Task: estimate the r2SCAN result for Ti$_{2}$TaZn (P4/mmm).
Answer: electric field gradient V$_{zz}$ at Ti 1.28 ×10²¹ V/m², EFG asymmetry (Ti) 0.00, Ti quadrupolar coupling constant C$_{Q}$ (absolute value) 7.63 MHz, position of the highest-frequency peak in the titanium NQR spectrum 1.64 MHz, electric field gradient V$_{zz}$ at Ta 15.5 ×10²¹ V/m² and EFG asymmetry (Ta) 0.00

Task: estimate the r2SCAN result for CoNiSi (Pnma).
Answer: electric field gradient V$_{zz}$ at Co 1.88 ×10²¹ V/m², EFG asymmetry (Co) 0.14, Co quadrupolar coupling constant C$_{Q}$ (absolute value) 19.1 MHz, position of the highest-frequency peak in the cobalt NQR spectrum 4.09 MHz, electric field gradient V$_{zz}$ at Ni -2.01 ×10²¹ V/m² and EFG asymmetry (Ni) 0.93

Q: What does r2SCAN+rVV10 give for Tl$_{4}$PoCl$_{2}$ (I$\bar{4}$2d)?
A: The electric field gradient V$_{zz}$ at Tl is -14.1 ×10²¹ V/m², the EFG asymmetry (Tl) is 0.83, the electric field gradient V$_{zz}$ at Po is -4.88 ×10²¹ V/m², the EFG asymmetry (Po) is 0.00, the electric field gradient V$_{zz}$ at Cl is -1.02 ×10²¹ V/m² and the EFG asymmetry (Cl) is 0.91.

Q: What does r2SCAN give for Ca$_{2}$InBiN (P4/mmm)?
A: The electric field gradient V$_{zz}$ at N is 8.49 ×10²¹ V/m², the EFG asymmetry (N) is 0.00, the N quadrupolar coupling constant C$_{Q}$ (absolute value) is 4.20 MHz and the position of the highest-frequency peak in the nitrogen NQR spectrum is 3.15 MHz.

Task: estimate the r2SCAN result for Ba$_{4}$AgAu$_{3}$ (Pm).
Answer: electric field gradient V$_{zz}$ at Ag 5.91 ×10²¹ V/m² and EFG asymmetry (Ag) 0.98

Task: estimate the r2SCAN result for PtSbP (P2$_{1}$/c).
Answer: electric field gradient V$_{zz}$ at Sb 10.6 ×10²¹ V/m², EFG asymmetry (Sb) 0.86, Sb quadrupolar coupling constant C$_{Q}$ (absolute value) 139 MHz, position of the highest-frequency peak in the antimony NQR spectrum 37.7 MHz, electric field gradient V$_{zz}$ at P 2.85 ×10²¹ V/m² and EFG asymmetry (P) 0.40

Task: estimate the r2SCAN result for niobium(IV) pyrophosphate (Pca2$_{1}$).
Answer: electric field gradient V$_{zz}$ at Nb 7.98 ×10²¹ V/m², EFG asymmetry (Nb) 0.06, Nb quadrupolar coupling constant C$_{Q}$ (absolute value) 61.8 MHz and position of the highest-frequency peak in the niobium NQR spectrum 10.3 MHz

Q: What does r2SCAN give for VMnB (P$\bar{6}$2m)?
A: The electric field gradient V$_{zz}$ at V is 1.77 ×10²¹ V/m², the EFG asymmetry (V) is 0.11, the V quadrupolar coupling constant C$_{Q}$ (absolute value) is 2.22 MHz, the position of the highest-frequency peak in the vanadium NQR spectrum is 0.476 MHz, the electric field gradient V$_{zz}$ at Mn is 4.39 ×10²¹ V/m² and the EFG asymmetry (Mn) is 0.73.

Q: What does r2SCAN give for Mg$_{5}$Au$_{4}$Zn (P4/mmm)?
A: The electric field gradient V$_{zz}$ at Zn is 0.09 ×10²¹ V/m², the EFG asymmetry (Zn) is 0.00, the Zn quadrupolar coupling constant C$_{Q}$ (absolute value) is 0.277 MHz and the position of the highest-frequency peak in the zinc NQR spectrum is 0.083 MHz.

Task: estimate the r2SCAN result for MgPd4Ag4 (I4/mmm).
Answer: electric field gradient V$_{zz}$ at Mg 0.68 ×10²¹ V/m², EFG asymmetry (Mg) 0.00, Mg quadrupolar coupling constant C$_{Q}$ (absolute value) 3.29 MHz, position of the highest-frequency peak in the magnesium NQR spectrum 0.987 MHz, electric field gradient V$_{zz}$ at Pd 3.00 ×10²¹ V/m² and EFG asymmetry (Pd) 0.33

Task: estimate the r2SCAN+rVV10 result for C$_{22}$H$_{16}$N$_{6}$O$_{10}$Zn (P$\bar{1}$).
Answer: electric field gradient V$_{zz}$ at Zn 4.16 ×10²¹ V/m², EFG asymmetry (Zn) 0.29, Zn quadrupolar coupling constant C$_{Q}$ (absolute value) 12.3 MHz and position of the highest-frequency peak in the zinc NQR spectrum 3.62 MHz

Task: estimate the r2SCAN+U result for Cs$_{2}$Cu$_{3}$ZrF$_{12}$ (P2$_{1}$/m).
Answer: electric field gradient V$_{zz}$ at Zr 5.37 ×10²¹ V/m², EFG asymmetry (Zr) 0.07, Zr quadrupolar coupling constant C$_{Q}$ (absolute value) 22.9 MHz and position of the highest-frequency peak in the zirconium NQR spectrum 6.85 MHz

Task: estimate the r2SCAN result for Sc2RhAg (P4/mmm).
Answer: electric field gradient V$_{zz}$ at Ag -0.83 ×10²¹ V/m² and EFG asymmetry (Ag) 0.00

Task: estimate the r2SCAN+rVV10 result for K4US5 (I4).
Answer: electric field gradient V$_{zz}$ at K 1.77 ×10²¹ V/m², EFG asymmetry (K) 0.36, K quadrupolar coupling constant C$_{Q}$ (absolute value) 2.58 MHz, position of the highest-frequency peak in the potassium NQR spectrum 1.32 MHz, electric field gradient V$_{zz}$ at U 50.5 ×10²¹ V/m² and EFG asymmetry (U) 0.00

Q: What does r2SCAN give for IrAsS (Pmn2$_{1}$)?
A: The electric field gradient V$_{zz}$ at As is 26.8 ×10²¹ V/m², the EFG asymmetry (As) is 0.05, the As quadrupolar coupling constant C$_{Q}$ (absolute value) is 201 MHz, the position of the highest-frequency peak in the arsenic NQR spectrum is 101 MHz, the electric field gradient V$_{zz}$ at S is 6.27 ×10²¹ V/m² and the EFG asymmetry (S) is 0.76.

Task: estimate the r2SCAN result for BaRh$_{2}$B$_{2}$ (I4/mmm).
Answer: electric field gradient V$_{zz}$ at B 1.03 ×10²¹ V/m², EFG asymmetry (B) 0.00, B quadrupolar coupling constant C$_{Q}$ (absolute value) 1.01 MHz and position of the highest-frequency peak in the boron NQR spectrum 0.505 MHz

Q: What does r2SCAN+U give for Nb$_{2}$WO$_{7}$F (Cmmm)?
A: The electric field gradient V$_{zz}$ at Nb is -21.8 ×10²¹ V/m², the EFG asymmetry (Nb) is 0.50, the Nb quadrupolar coupling constant C$_{Q}$ (absolute value) is 169 MHz, the position of the highest-frequency peak in the niobium NQR spectrum is 27.6 MHz, the electric field gradient V$_{zz}$ at W is -37.3 ×10²¹ V/m² and the EFG asymmetry (W) is 0.93.

Q: What does r2SCAN+rVV10 give for Ba$_{2}$MgZnSb$_{4}$ (I$\bar{4}$m2)?
A: The electric field gradient V$_{zz}$ at Ba is -0.70 ×10²¹ V/m², the EFG asymmetry (Ba) is 0.94, the Ba quadrupolar coupling constant C$_{Q}$ (absolute value) is 3.98 MHz, the position of the highest-frequency peak in the barium NQR spectrum is 2.26 MHz, the electric field gradient V$_{zz}$ at Mg is -0.38 ×10²¹ V/m² and the EFG asymmetry (Mg) is 0.00.

Task: estimate the r2SCAN result for SrCa$_{3}$S$_{4}$ (P4/mmm).
Answer: electric field gradient V$_{zz}$ at Sr 2.31 ×10²¹ V/m², EFG asymmetry (Sr) 0.00, Sr quadrupolar coupling constant C$_{Q}$ (absolute value) 17.0 MHz and position of the highest-frequency peak in the strontium NQR spectrum 2.84 MHz

Task: estimate the r2SCAN result for Ba$_{2}$PdPt$_{4}$Sb$_{3}$ (P$\bar{4}$m2).
Answer: electric field gradient V$_{zz}$ at Ba -0.83 ×10²¹ V/m², EFG asymmetry (Ba) 0.72, Ba quadrupolar coupling constant C$_{Q}$ (absolute value) 4.73 MHz, position of the highest-frequency peak in the barium NQR spectrum 2.56 MHz, electric field gradient V$_{zz}$ at Pd 2.43 ×10²¹ V/m² and EFG asymmetry (Pd) 0.00

Task: estimate the r2SCAN+rVV10 result for Ca$_{3}$SbP (Pmmn).
Answer: electric field gradient V$_{zz}$ at Sb -9.72 ×10²¹ V/m², EFG asymmetry (Sb) 0.18, Sb quadrupolar coupling constant C$_{Q}$ (absolute value) 128 MHz, position of the highest-frequency peak in the antimony NQR spectrum 38.0 MHz, electric field gradient V$_{zz}$ at P -1.15 ×10²¹ V/m² and EFG asymmetry (P) 0.99

Q: What does r2SCAN+U give for Ni$_{3}$PoO$_{6}$ (R3)?
A: The electric field gradient V$_{zz}$ at Po is 3.19 ×10²¹ V/m² and the EFG asymmetry (Po) is 0.00.

Q: What does r2SCAN give for NaBa2Ag2 (P4/mbm)?
A: The electric field gradient V$_{zz}$ at Na is 0.36 ×10²¹ V/m², the EFG asymmetry (Na) is 0.00, the Na quadrupolar coupling constant C$_{Q}$ (absolute value) is 0.902 MHz, the position of the highest-frequency peak in the sodium NQR spectrum is 0.451 MHz, the electric field gradient V$_{zz}$ at Ba is 4.25 ×10²¹ V/m² and the EFG asymmetry (Ba) is 0.06.

Q: What does r2SCAN give for LaAgCd (P-6m2)?
A: The electric field gradient V$_{zz}$ at La is 11.1 ×10²¹ V/m², the EFG asymmetry (La) is 0.00, the La quadrupolar coupling constant C$_{Q}$ (absolute value) is 55.5 MHz, the position of the highest-frequency peak in the lanthanum NQR spectrum is 11.9 MHz, the electric field gradient V$_{zz}$ at Ag is 13.7 ×10²¹ V/m² and the EFG asymmetry (Ag) is 0.00.